r²SCAN gives BeCdSn2As4 (C2) a unit-cell volume of 402.6 Å³ and a number of formula units Z of 2.